Calculated properties

Sr$_{2}$Cu$_{3}$AgSb$_{4}$ [P$\bar{4}$m2]; r²SCAN (remark: metallic, and in good metals electrons carry most of the heat); Pugh's ratio B/G: 2.79; P-wave velocity V$_{P}$: 3.74 km s⁻¹; shear wave velocity: 1.84 km s⁻¹; average sound velocity: 2.07 km s⁻¹; Θ$_{D}$: 216 K; glass limit of κ$_{lat}$: 0.51 W/m·K
fcc Co(111)/hexagonal SrIn$_{2}$P$_{2}$(0001) interface; r2SCAN+rVV10; minimum interfacial distance: 2.75 Å; interface dipole Δ: 0.713 eV
AgIn2SbTe2 [I-4m2], holes; r2SCAN + SOC (remark: The undoped crystal's own electrons and holes change the coefficient by 10 μV/K or more up to 10¹⁹ per cm³ at 300 K, up to 10¹⁹ at 600 K and up to 10²⁰ at 900 K, and the second set's often at heavier doping and lower temperature too. Those values, of which some even have their sign reversed, hang on the gap, and on giving electrons and holes the same relaxation time. r2SCAN usually makes a gap too narrow. HSE06 gives these bands a gap of 0.28 eV); Seebeck coefficient at room temperature and a carrier concentration of 1e+19 cm⁻³: 200 μV/K; Seebeck coefficient at room temperature and a carrier concentration of 1e+20 cm⁻³: 93 μV/K; Seebeck coefficient at room temperature and a carrier concentration of 1e+21 cm⁻³: 31 μV/K
MgNi$_{6}$Si$_{4}$ [P$\bar{6}$m2]; r²SCAN; Re(ε) at 633 nm: 3.8; imaginary part of the dielectric function at 633 nm: 16
molybdenite (MoS$_{2}$) [P6$_{3}$/mmc], F interstitial defect, defect formation energy minimized over growth conditions; r2SCAN+rVV10 with HSE06 band edges (remark: further charges may be stable); defect formation energy at mid-gap: 1.72 eV
Ca6Fe7V3O24 [I-43d]; r2SCAN+U with the gap of HSE06, with independent particles; imaginary refractive index k of the film at 248 nm: 0.68; refractive index n of the film at 248 nm: 2.62
SrAuBi [F-43m], neutral Sr vacancy, 24-atom cell; r²SCAN; DOS near E$_{F}$ (about ±0.4 eV): 0.384 states/eV per atom
MnAlBr6 [C2/m]; HSE06; theoretical smallest valence-to-conduction band separation at the same k-point: 1.11 eV
MnUF$_{6}$·3H$_{2}$O [C2/c]; r2SCAN+U; mean Bader charge on manganese atoms: 1.66 e; mean Bader charge on uranium atoms: 2.93 e; mean Bader charge on oxygen atoms: -1.26 e; mean Bader charge on hydrogen atoms: 0.64 e; mean Bader charge on fluorine atoms: -0.78 e
Sc$_{4}$PdPt$_{2}$ [I4/mmm]; r²SCAN; density ρ: 8.57 g/cm^3; decomposition energy (negative if stable): 81 meV per atom; atomization energy per atom: 5.53 eV atom⁻¹; Fermi-level density of states: 0.49 per eV per atom
P-4m2 Si3Ge(110) [diamond structure (100)] on P4mm BaTiO3(100); r2SCAN+rVV10; ideal work of separation: 1.73 J/m^2; minimum interfacial distance: 1.65 Å; interface dipole Δ: 0.305 eV
Zr2Ir3Sn2 [R3m]; r²SCAN; zirconium 4d occupation number per atom: 3.0; normalized first moment of the occupied Zr 4d projected density of states about E$_{F}$: -3.48 eV; iridium 5d occupation number per atom: 8.1; normalized first moment of the occupied Ir 5d projected density of states about E$_{F}$: -3.59 eV; tin 5s occupation number per atom: 1.3; normalized first moment of the occupied Sn 5s projected density of states about E$_{F}$: -9.00 eV
PbVWO6 [C2]; r2SCAN+U; m$_{e}$* at 20° from the (100) plane normal: 4.2 m_e; m$_{e}$* along b: 4.5 m_e; effective mass of electrons at an angle of 20° to the crystallographic c axis: 7.0 m_e
CuMoO4-III [P-1], (001) surface, ending in O over O and Mo; r²SCAN; on-site magnetic moment μ of the outermost Cu atoms: 0.65 μB
Hg$_{3}$Te$_{2}$Cl$_{2}$ [I2$_{1}$3]; r2SCAN+rVV10; energy above the hull (EAH): 0.0 meV per atom; atomization energy per atom: 1.96 eV atom⁻¹; density ρ: 7.63 g/cm^3; energy of formation including the spin-orbit interaction: -0.546 eV atom⁻¹ [experiment: density = 7.12 g/cm³ (powder)]
SrYb(OH)$_{2}$Cl$_{2}$ [P3m1]; r²SCAN; V/N: 17 Å^3/atom
FePt6Sn [P4/mmm]; r²SCAN; slope of ln(magnetic moment) vs. ln(volume): 0.25; bulk modulus B: 233 GPa
ScCo$_{5}$ [F$\bar{4}$3m]; r²SCAN; unscreened plasma frequency: 4.12 eV; √⟨v_F²⟩: 2.92 ×10⁵ m/s; resistivity–mean free path product (ρλ): 11.8 ×10⁻¹⁶ Ω m²; spin polarisation of the current: 48 %
Ba$_{3}$Ge$_{2}$Si$_{2}$ [C2/m]; r²SCAN; wavelength at the reflectance minimum: 460 nm; reflectivity at the dip wavelength: 32 %
BaSnF6 [R-3]; r2SCAN shifted to the HSE06 gap; photon energy at which the direct absorption coefficient reaches 1 μm⁻¹: 7.97 eV; theoretical offset of the absorption onset above the band gap: 0.12 eV; photon energy at which the direct absorption coefficient reaches 10 μm⁻¹: 8.50 eV; α$_{dir}$(589 nm): 0.00 per μm; ideal solar conversion efficiency of a 0.5 micron thick PV cell without phonon-assisted absorption: 0.0 %
Ni$_{2}$Cu$_{3}$Ag$_{3}$Al$_{2}$ [Pm]; MS-B86bl; magnetization M: 0.1 Bohr magnetons per atom
Ag$_{2}$CuSbS$_{4}$ [I$\bar{4}$2m], holes in the valence band; r2SCAN + SOC (remark: The undoped crystal's own electrons and holes change the coefficient by 10 μV/K or more up to 10¹⁹ per cm³ at 300 K, up to 10²⁰ at 600 K and up to 10²⁰ at 900 K, and the second set's often at heavier doping and lower temperature too. Those values, of which some even have their sign reversed, hang on the gap, and on giving electrons and holes the same relaxation time. r2SCAN usually makes a gap too narrow. HSE06 gives these bands a gap of 0.68 eV); Seebeck coefficient at 900 K and a carrier concentration of 1e+18 cm⁻³: -59 μV/K; Seebeck coefficient at 900 K and a carrier concentration of 1e+19 cm⁻³: -41 μV/K; Seebeck coefficient at 900 K and a carrier concentration of 1e+20 cm⁻³: 131 μV/K; Seebeck coefficient at 900 K and a carrier concentration of 1e+21 cm⁻³: 171 μV/K
HfSn$_{3}$S$_{6}$Se$_{2}$ [R$\bar{3}$m]; PBEsol; E$_{form}$: -0.7 eV atom⁻¹
Ca2Ru2O7 [Ima2]; r²SCAN; conduction-band density-of-states effective mass: 3.1 m_e; CB effective density of states at room temperature: 1.4e+20 cm^-3; energy offset of the next same-spin conduction band: 0.00 eV; effective mass (holes): 5.4 m_e; hole DOS effective mass: 7.9 m_e; N$_{V}$ (300 K): 5.6e+20 cm^-3